Simulation summary

With DFT-r2SCAN, we obtain for GdNi4Si (gadolinium nickel silicide) [Cmmm, No. 65] a logarithmic derivative of the magnetic moment with respect to volume of 0.13 and a B of 164 GPa.
Calculations on the Mg-Mn-Rh compound Mg3MnRh4 [Pmmm, No. 47] with DFT-r2SCAN yield a logarithmic derivative of the magnetic moment with respect to volume of 0.60 and a B of 138 GPa.
Calculations on Eu2Pt2O7 (europium platinum oxide) [Fd-3m, No. 227] with DFT-r2SCAN yield a logarithmic derivative of the magnetic moment with respect to volume of 0.26 and a B of 195 GPa.
With DFT-r2SCAN, we obtain for RhH (rhodium hydride) [Fm-3m, No. 225] a logarithmic derivative of the magnetic moment with respect to volume of 0.92 and a B of 242 GPa.
With DFT-r2SCAN, we obtain for the Mn-Pt-Zn compound MnPtZn [Imm2, No. 44] a logarithmic derivative of the magnetic moment with respect to volume of 0.42 and a B of 151 GPa.
Calculations on Sc4ZrO (scandium zirconium oxide) [C2/c, No. 15] with DFT-r2SCAN yield a logarithmic derivative of the magnetic moment with respect to volume of 0.72 and a B of 83.8 GPa.
Calculations on Ti3V3Sb2 [R32] with DFT-r2SCAN yield a logarithmic derivative of the magnetic moment with respect to volume of 5.22.
Calculations on the Sc-Cr-Ga compound ScCr2Ga4 [I4/mmm, No. 139] with DFT-r2SCAN yield a logarithmic derivative of the magnetic moment with respect to volume of 1.07 and a B of 88.3 GPa.
With r2SCAN+rVV10, we obtain for Ba3AsS [P21/m] a logarithmic derivative of the magnetic moment with respect to volume of 0.40 and a B of 30.5 GPa.
With DFT-r2SCAN, we obtain for the La-Y-Sc compound LaY6Sc2 [P-62m, No. 189] a logarithmic derivative of the magnetic moment with respect to volume of 2.48.
With DFT-r2SCAN, we obtain for the Ir-Cu compound IrCu5 [C2/m, No. 12] a logarithmic derivative of the magnetic moment with respect to volume of 3.74 and a B of 188 GPa.
With DFT-r2SCAN, we obtain for the Ta-Mn-Pd compound TaMnPd6 [P4/mmm, No. 123] a logarithmic derivative of the magnetic moment with respect to volume of 0.14 and a B of 186 GPa.